Simulation summary

At the r2SCAN+rVV10 level, Se$_{2}$Sn (R$\bar{3}$m, No. 166) shows an average phonon frequency of the Sn atoms of 130 1/cm and an average phonon frequency of the Se atoms of 141 1/cm.
At the r2SCAN level, Zn2PdO4 (P4122) shows an average phonon frequency of the Zn atoms of 181 1/cm, an average phonon frequency of the Pd atoms of 272 1/cm and an average phonon frequency of the O atoms of 463 1/cm.